{"formula": "VPdCu", "sg": "P4/nmm", "xc": "r²SCAN", "d ln μ/d ln V of the magnetic moment μ": 2.42, "bulk modulus (K) [GPa]": 181}
{"formula": "lithium lanthanum copper fluoride (Li4LaCu3F12)", "sg": "Im-3, cubic", "xc": "HSE", "theoretical E_gap [eV]": 0.00}
{"formula": "Tm(NO3)3 (thulium nitrate)", "sg": "P21/c, monoclinic", "case": "(201)-oriented surface, top layer 2 O (out of 5 O), then O (out of TmNO2), NO (out of N2O), N (out of N2O), Tm (out of TmNO2), 2 O (out of 5 O), O, 3 O (out of 5 O), NO2 (out of TmNO2), NO (out of N2O), N (out of N2O), TmNO (out of TmNO2), 3 O (out of 5 O) and O, from the bulk band edges", "xc": "HSE", "remark": "4f levels left out", "surface electron affinity [eV]": 3.66}
{"formula": "Ba3(AsO4)2 (barium arsenate)", "sg": "R-3m, rhombohedral", "xc": "r²SCAN", "principal component of the electric field gradient at the arsenic site [×10²¹ V/m²]": -1.61, "As-site field-gradient asymmetry parameter": 0.00, "magnitude of e²qQ/h at the As site [MHz]": 12.1, "highest As NQR frequency [MHz]": 6.07}
{"formula": "MoCaSrBaO6", "sg": "F-43m, cubic", "xc": "r²SCAN", "E_above_hull [meV atom⁻¹]": 37, "atomization energy per atom [eV per atom]": 5.76, "mass density [g cm⁻³]": 5.27}
{"formula": "hexagonal YGa2(11-20) on hexagonal CaIn2P2(0001)", "xc": "r2SCAN+rVV10", "remark": "this method failed a lab check: work of separation", "interface separation energy [J m-2]": 2.19}
{"formula": "Fm-3m Pd(111) on Pca21 ZrO2(110)", "xc": "r2SCAN+rVV10", "closest atomic contact across the interface [angstrom]": 2.06, "interface dipole potential [eV]": 1.10}
{"formula": "intermetallic Ba2Pd3In5", "sg": "Ibam, orthorhombic", "xc": "r²SCAN", "d_NN(Pd–In) [angstrom]": 2.71, "d_NN(Ba–Pd) [angstrom]": 3.55}
{"formula": "Ga3ZnON3", "sg": "P1, triclinic", "case": "Li substituting for Zn (Li_{Zn}), 1a site (0.16, 0.82, 0.25), in equilibrium with the host's decomposition products", "xc": "r2SCAN with HSE06 band edges", "remark": "further charges may be stable", "defect formation energy of the 0 charge state for E_F at the valence band edge [eV]": 2.37, "defect formation energy of the -1 charge state for E_F at the valence band edge [eV]": 3.12}
{"formula": "strontium zinc oxide (Sr2ZnO3)", "sg": "P-3m1, trigonal", "xc": "r²SCAN", "E_form [eV per atom]": -2.34}
{"formula": "ZrNi4P2", "sg": "P42/mnm", "xc": "anisotropic Eliashberg theory in r2SCAN", "superconducting transition temperature from anisotropic Eliashberg theory in r2SCAN, including any correction for spin-orbit coupling [K]": 0.9}
{"formula": "strontium uranium sulfide (Sr3US7)", "sg": "Imm2, orthorhombic", "xc": "r2SCAN+rVV10 shifted to the HSE06 gap", "refractive index n_a at 589 nm": 2.39, "RI at 589 nm (along b)": 2.37, "index of refraction along c at a wavelength of 589 nm": 2.25}
{"formula": "Fm-3m NbN(100) on Pnma YScO3(001)", "xc": "r2SCAN+rVV10", "closest atomic contact across the interface [angstrom]": 2.05, "interface dipole potential [eV]": 0.37}
{"formula": "Al3AgAs2Te2", "sg": "P-4m2, tetragonal", "case": "Ni substituting for Al (Ni_{Al}), 1d position, fractional coordinates 0, 0, 0.5", "xc": "r2SCAN+rVV10 with HSE06 band edges", "remark": "further charges may be stable", "ε(-/2-) − E_v [eV]": 1.15, "E_c − ε(-/2-) [eV]": 0.38}
{"formula": "PdAu4Ag4", "sg": "I4/mmm", "xc": "r²SCAN", "E_form [eV per atom]": -0.10}
{"formula": "Sn3Pb3SeS5", "sg": "Cm, monoclinic", "case": "biaxially strained by -1.5% in the (100) plane", "xc": "DFT-LDA", "atomic volume [A^3/atom]": 24.5}
{"formula": "Au2PtAl", "sg": "P4mm", "xc": "r²SCAN", "mean net atomic charge of Au from Bader analysis [e]": -0.43, "mean net atomic charge of Pt from Bader analysis [e]": -1.32, "mean net atomic charge of Al from Bader analysis [e]": 2.19}
{"formula": "cobalt aluminum silicide (Co5AlSi4)", "sg": "P4/mmm, tetragonal", "xc": "OFR2", "magnetic moment per atom [Bohr magnetons per atom]": 0.38}
{"formula": "indium aluminum antimonide (InAlSb2)", "sg": "P3m1, trigonal", "case": "biaxially strained by -0.75% in the (0001) plane", "xc": "PBEsol+D3(BJ)", "theoretical E_gap [eV]": 0.31}
{"formula": "V2NF3", "sg": "P4/mmm, tetragonal", "xc": "r2SCAN+U", "remark": "not an altermagnet", "current spin polarization P (maximized over direction) [%]": 0.00, "maximal altermagnetic spin-splitting energy [eV]": 0.00, "mean altermagnetic band splitting [eV]": 0.000}
{"formula": "intermetallic Sr2Ca2NiCo3", "sg": "Pmm2, orthorhombic", "case": "superlattice with a 1 + 1 repeat", "xc": "BEEF-vdW", "mean density of states in a window of roughly ±0.4 eV centred on E_F [states/eV per atom]": 0.979, "spin polarization P close to the Fermi level [%]": -46.27, "maximum local spin moment [μB]": 1.029}
{"formula": "manganese beryllium boride (Mn5BeB2)", "sg": "I4/mcm, tetragonal", "xc": "r²SCAN", "mass density [g cm⁻³]": 6.54, "decomposition energy ΔE_d (compound minus competing phases) [meV atom⁻¹]": 57, "atomization energy per atom [eV per atom]": 4.26, "density of states at the Fermi level [per eV per atom]": 0.36}
{"formula": "Pt(NH3)4Cl2·4NH3", "sg": "P21/c, monoclinic", "xc": "r2SCAN+rVV10", "Cl 3p PDOS per atom integrated over occupied states": 5.7, "occupied Cl 3p band centre relative to the VBM [eV]": -1.53}
{"formula": "amorphous Sb23Ge21Te56", "xc": "r2SCAN+rVV10", "remark": "a learned potential made the glass", "harmonic vibrational heat capacity per unit mass at 100 K [J/(g K)]": 0.179, "harmonic vibrational heat capacity per unit mass at 150 K [J/(g K)]": 0.198, "harmonic vibrational heat capacity per unit mass at 200 K [J/(g K)]": 0.206, "harmonic vibrational heat capacity per unit mass at 250 K [J/(g K)]": 0.210, "harmonic vibrational heat capacity per unit mass at 300 K [J/(g K)]": 0.212, "harmonic vibrational heat capacity per unit mass at 400 K [J/(g K)]": 0.214}
{"formula": "scandium rhodium arsenide (ScRh6As4)", "sg": "P-6m2, hexagonal", "xc": "r²SCAN", "mean Bader basin volume V_Bader of Sc [Å^3]": 11.4, "mean Bader basin volume V_Bader of Rh [Å^3]": 15.9, "mean Bader basin volume V_Bader of As [Å^3]": 15.1}
{"formula": "VCrMn2", "sg": "P4/mmm", "xc": "r²SCAN", "principal component of the electric field gradient at the vanadium site [×10²¹ V/m²]": -1.67, "V-site field-gradient asymmetry parameter": 0.00, "magnitude of e²qQ/h at the V site [MHz]": 2.11, "highest V NQR frequency [MHz]": 0.451, "principal component of the electric field gradient at the chromium site [×10²¹ V/m²]": 1.81, "Cr-site field-gradient asymmetry parameter": 0.00}
{"formula": "C40 Sn2Hf", "xc": "r²SCAN", "interband contribution to ε_2 at 0.5 eV": 45, "interband contribution to ε_2 at 0.75 eV": 26, "interband contribution to ε_2 at 1 eV": 34, "interband contribution to ε_2 at 1.25 eV": 28, "interband contribution to ε_2 at 1.5 eV": 29, "interband contribution to ε_2 at 2 eV": 25}
{"formula": "bismuth vanadium oxide (Bi3VO7)", "sg": "P-1, triclinic", "case": "(01-1)-oriented surface", "xc": "r2SCAN+rVV10", "surface energy σ [J m-2]": 0.61}
{"formula": "Gd2O2Te (gadolinium oxytelluride)", "sg": "I4/mmm, tetragonal", "xc": "r²SCAN", "compression modulus [GPa]": 82}
{"formula": "nickel iron sulfide (Ni3FeS4)", "sg": "P-43m, cubic", "xc": "HSE", "theoretical E_gap [eV]": 0.00}
{"formula": "aluminum bismuth arsenide (Al2BiAs)", "sg": "P-4m2, tetragonal", "xc": "HSE06 with spin-orbit coupling where it matters, averaged at 300 K, over all directions", "⟨m_h*⟩ (HSE06) [m0]": 0.15}
{"formula": "strontium oxide (SrO3)", "sg": "Aea2, orthorhombic", "case": "p-type transport", "xc": "HSE06+SOC", "600 K Seebeck coefficient when doped to 1e+18 carriers per cubic centimeter [uV/K]": 682, "600 K Seebeck coefficient when doped to 1e+19 carriers per cubic centimeter [uV/K]": 484, "600 K Seebeck coefficient when doped to 1e+20 carriers per cubic centimeter [uV/K]": 289, "600 K Seebeck coefficient when doped to 1e+21 carriers per cubic centimeter [uV/K]": 120}